DFT results

1. Zr4GeP2 [P21/m], neutral Zr vacancy (next to 4 P), 28-atom cell, from the pure elements: r2SCAN+rVV10 formation energy E_f 3.36 eV
2. monoclinic Ga3 Sb1 Se6 [P2_1/m], fixed SbAs3Se6 cell: evGW@r2SCAN calculated bandgap energy 1.64 eV
3. monoclinic Li2 S6 U1 V2 [C2/m]: r²SCAN cell volume per atom 18.9 A^3/atom
4. trigonal Cd2 Li1 Yb3 [P-3m1]: r²SCAN resistivity × MFP, worst axis 16.2 ×10⁻¹⁶ Ω m²
5. orthorhombic C4H10N2O4 [Pccn], +2% biaxial strain parallel to (010): HSE06+D3(BJ) calculated direct band gap 6.998 eV
6. orthorhombic Al1 Ca3 Sb3 [Pnma], (100) slab, Sb termination above Ca: r2SCAN+rVV10 E_surf 0.59 J m-2
7. tetragonal B1 Co2 Ni1 Y1 [P4/mmm]: r²SCAN reflectivity at 450 nm 45 %, reflectivity at 550 nm 49 %, reflectivity at 633 nm 51 %, reflectivity at 650 nm 54 %
8. tetragonal Ir1 Ni1 [I4_1/amd], (001) slab, 5.6-Å-thick slab: DFT-LDA density of states N(E) averaged over approximately EF ± 0.2 eV 1.857 states/eV per atom
9. monoclinic Ba2 Bi1 Sb1 Zn1 [P2_1/m]: r2SCAN+rVV10 Bader partial charge averaged over Ba sites 1.28 e, Bader partial charge averaged over Zn sites 0.08 e, Bader partial charge averaged over Bi sites -1.13 e, Bader partial charge averaged over Sb sites -1.52 e
10. hexagonal Al3 Co1 Cu2 Hf3 [P-62m]: r²SCAN Drude plasma frequency 3.04 eV, √⟨v_F²⟩ 3.15 ×10⁵ m/s, ρλ 17.8 ×10⁻¹⁶ Ω m², plasma frequency along the direction where it is lowest 2.61 eV, maximum plasma frequency 3.74 eV, figure of merit ρλ along the optimal transport axis 12.9 ×10⁻¹⁶ Ω m²
11. orthorhombic N1 Nd3 S3 [Pnma]: r²SCAN band center of the strongest IR absorption 188 cm^-1, highest infrared intensity among the vibrational modes 1143 km/mol, sum of infrared (IR) band intensities 5978 km/mol, wavenumber of the highest-lying longitudinal polar phonon 576 cm^-1
12. Ge0.973C0.027 [Fd-3m], random alloy: r²SCAN cell volume per atom 22.1 A^3/atom
13. tetragonal Ga11 Hf3 Zn1 Zr1 [P4mm]: r²SCAN L* value 82, a* coordinate in CIELAB color space -1, b* -1, metric chroma C*ab 1
14. orthorhombic Ag1 Cu2 P1 S4 [Pmn2_1]: GGA-PBEsol (remark: doubtful) εs 10.8
15. monoclinic Ba3 N4 Zn3 [C2/m]: r²SCAN cell volume per atom 18.5 A^3/atom
16. orthorhombic In3 Rh2 [Immm]: r²SCAN 4d-projected electron count per Rh site in the occupied bands 8.5, rhodium 4d band centre (filled states only, Fermi level at zero) -2.40 eV, 5s-projected electron count per In site in the occupied bands 1.0, indium 5s band centre (filled states only, Fermi level at zero) -6.08 eV, 5p-projected electron count per In site in the occupied bands 1.9, indium 5p band centre (filled states only, Fermi level at zero) -3.82 eV